Computed values

According to r2SCAN+SOC, n-type conduction in Ca2S2O7 (P-1, No. 2) has a peak thermoelectric power factor per relaxation time at 300 K of 10 ×10¹⁰ W/(m K² s), a peak thermoelectric power factor per relaxation time at 600 K of 17 ×10¹⁰ W/(m K² s) and a peak thermoelectric power factor per relaxation time at 900 K of 20 ×10¹⁰ W/(m K² s).
At the r2SCAN+rVV10 level, ZnK4As2 (R-3m, No. 166) shows a calculated minimum direct band gap of 1.17 eV.
According to DD-RSH-CAM, an oxygen vacancy in X1 phase yttrium oxyorthosilicate (at (0.29, 0.07, 0.34) on a 4e lattice site) has a transition level ε(0/2+) measured from the VBM of 4.86 eV, a transition level ε(0/2+) measured down from the CBM of 3.31 eV, a transition level ε(1-/0) measured from the VBM of 7.19 eV, a transition level ε(1-/0) measured down from the CBM of 0.99 eV, a transition level ε(2-/1-) measured from the VBM of 7.44 eV and a transition level ε(2-/1-) measured down from the CBM of 0.74 eV.
According to r2SCAN+U, NpFr2O4 (I4/mmm, No. 139) has an abs(m_spin) on Np (SOC) of 0.90 μ_B.
At the r2SCAN+U level, FeLaO4 (I4_1/amd, No. 141) shows a hole effective density of states (Nv) at 300 K of 2.9e+19 cm^-3, an E(VB) − E(VB−1) in the spin channel of the valence-band maximum of 0.59 eV and an energy offset to the valence-band maximum of the other spin channel of 1.05 eV.
At the r2SCAN+rVV10 level, GeTeSe4 (P2_1/m, No. 11) shows an E_f of -0.1 eV/atom.
At the r2SCAN level, TaZrSr2O6 (C2/m, No. 12) shows a maximum ρλ over the transport axes of 22.5 ×10⁻¹⁶ Ω m².
According to r2SCAN with HSE06 band edges, interstitial F in KY3F10 (Fm-3m) (in the growth that favours it most) has a formation energy with the Fermi level at midgap of -1.52 eV.
At the r2SCAN+rVV10 level, BiRbCs2 (P6_3/mmc, No. 194) shows an electron effective mass in the ab plane of 0.18 m0 and an effective electron mass in the c direction of 0.14 m0.
According to r2SCAN, MnZrAs (I4/mmm, No. 139) has a mean atoms-in-molecules (AIM) basin volume for Zr of 15.2 Å^3, a mean atoms-in-molecules (AIM) basin volume for Mn of 13.1 Å^3 and a mean atoms-in-molecules (AIM) basin volume for As of 22.6 Å^3.
At the HSE06 level, AuYO2 (R-3m, No. 166) shows an ε_inf of 4.73, a refractive index (RI) of 2.17, a birefringence of 0.107, an optical reflectivity at photon energies below Eg of 0.137 and an electronic polarizability volume of 8.73 Å³ per formula unit.
At the r2SCAN level, MgCuP4O12 (C2/c, No. 15) shows a mean on-site interatomic force constant (IFC) for Cu of 195 N/m, a mean on-site interatomic force constant (IFC) for Mg of 158 N/m, a mean on-site interatomic force constant (IFC) for P of 1037 N/m and a mean on-site interatomic force constant (IFC) for O of 400 N/m.
At the r2SCAN level, TaHo2LaO7 (Cmcm, No. 63) shows a Vzz(La) of 17.9 ×10²¹ V/m², a La quadrupolar asymmetry parameter ηQ of 0.65, a La quadrupolar coupling constant CQ (absolute value) of 88.9 MHz, a highest nuclear quadrupole resonance frequency of lanthanum of 18.2 MHz, a Vzz(Ta) of 30.5 ×10²¹ V/m² and a Ta quadrupolar asymmetry parameter ηQ of 0.23.
According to r2SCAN, a random substitutional alloy of RuAl1−xScx (x = 0.5) (Pm-3m, No. 221) has an average Ru–Al bond length of 2.64 Å and an average Ru–Sc bond length of 2.71 Å.
According to r2SCAN+rVV10 with dielectric-dependent hybrid r2SCAN band edges, I-42d AgInS2(110) covered by P-4m2 InGaP2(112) [zincblende (110)], fit 2 (remark: not checked against measurements) has a barrier height for holes going from the film to the substrate of 0.58 eV and a barrier height for electrons going from the substrate to the film of 0.72 eV.
At the r2SCAN+rVV10 level, C13H10ClNO (P-1, No. 2) shows a C24 of 0.4 GPa, a C25 of -0.4 GPa, a C26 of 0.3 GPa, a C34 of -10.6 GPa, a C35 of -2.2 GPa and a C36 of -0.2 GPa.
At the r2SCAN level, NiCuSe2 (P-1, No. 2) shows a Cu 3d orbital occupancy per atom of 9.7, an EF-referenced center of mass of the occupied Cu 3d partial DOS of -2.83 eV, a Ni 3d orbital occupancy per atom of 8.7, an EF-referenced center of mass of the occupied Ni 3d partial DOS of -2.30 eV, a Se 4p orbital occupancy per atom of 4.6 and an EF-referenced center of mass of the occupied Se 4p partial DOS of -3.86 eV.
At the r2SCAN+rVV10 level, BaTe5 (Cmmm, No. 65) shows an E_f of -0.6 eV/atom.
According to r2SCAN, CrFe2Pt (P4/mmm) has a cell volume per atom of 13 Å3/atom.
According to PBEsol, NaNCO (R-3, No. 148) has an εs of 4.
According to r2SCAN, Ni5Ti3 (P4/mmm, No. 123) (remark: metallic, and in good metals electrons carry most of the heat) has a ratio of bulk to shear moduli (K/G) of 3.26, a longitudinal wave speed cL of 6.01 km/s, a shear wave velocity of 2.81 km/s, an average acoustic velocity of 3.16 km/s, a Debye temperature of 406 K and a minimum lattice thermal conductivity of 1.2 W/(m·K).
At the r2SCAN+U level, Ni2Mn3O8 (C2/m) shows a root-mean-square displacement of Ni along one axis at 0 K of 0.039 Å, a root-mean-square displacement of Mn along one axis at 0 K of 0.034 Å and a root-mean-square displacement of O along one axis at 0 K of 0.050 Å.
According to r2SCAN, Y2Rh2Ga (C2/c) has a mean atoms-in-molecules (AIM) basin volume for Y of 15.9 Å^3, a mean atoms-in-molecules (AIM) basin volume for Rh of 24.4 Å^3 and a mean atoms-in-molecules (AIM) basin volume for Ga of 19.3 Å^3.
According to r2SCAN, AuZr2Sc (P4mm, No. 99) has a DOS(EF) of 0.70 per eV per atom.